DFT results

r²SCAN gives Ni7GaSb2As2 in I4/mmm, no. 139 a hyperbolic window width of 0.00 eV and an average interband ε₂ between 800 and 2500 nm of 51.
r²SCAN gives Pt5AuSi in P4/mmm a hyperbolic window width of 0.00 eV and an average interband ε₂ between 800 and 2500 nm of 32.
r²SCAN predicts that Y3In5 in Cmmm has a hyperbolic window width of 0.00 eV and an average interband ε₂ between 800 and 2500 nm of 43.
r²SCAN gives Co2NiGe in I4/mmm, no. 139 a hyperbolic window width of 0.00 eV and an average interband ε₂ between 800 and 2500 nm of 28.
r²SCAN gives Pd2AgSb2 in C2/m, no. 12 a hyperbolic window width of 0.00 eV and an average interband ε₂ between 800 and 2500 nm of 45.
r²SCAN predicts that CaY4S4 in C2/m, no. 12 has a hyperbolic window width of 0.00 eV and an average interband ε₂ between 800 and 2500 nm of 25.
r²SCAN predicts that CaIn2Ge in P4/mmm, no. 123 has a hyperbolic window width of 0.00 eV and an average interband ε₂ between 800 and 2500 nm of 28.
r²SCAN gives Mg8Pd2In3 in Cmmm, no. 65 a hyperbolic window width of 0.00 eV and an average interband ε₂ between 800 and 2500 nm of 52.
r²SCAN predicts that ScPd9Ag2 in P4/mmm, no. 123 has a hyperbolic window width of 0.00 eV and an average interband ε₂ between 800 and 2500 nm of 49.
r²SCAN gives Zr5Sb3As in P63/mcm, no. 193 a hyperbolic window width of 0.00 eV and an average interband ε₂ between 800 and 2500 nm of 41.
r²SCAN predicts that NdRh3B2 in P6/mmm has a hyperbolic window width of 0.00 eV and an average interband ε₂ between 800 and 2500 nm of 31.
r²SCAN gives La2YScS4 in P2/m, no. 10 a hyperbolic window width of 0.00 eV and an average interband ε₂ between 800 and 2500 nm of 9.7.
r²SCAN gives Na2RhP2 in P4/mbm, no. 127 a hyperbolic window width of 0.08 eV and an average interband ε₂ between 800 and 2500 nm of 3.8.
r²SCAN predicts that AgZn2In2 in C2/c, no. 15 has a hyperbolic window width of 0.00 eV and an average interband ε₂ between 800 and 2500 nm of 62.
r²SCAN gives Ca2Ni3IrSi4 in P-4m2, no. 115 a hyperbolic window width of 0.00 eV and an average interband ε₂ between 800 and 2500 nm of 40.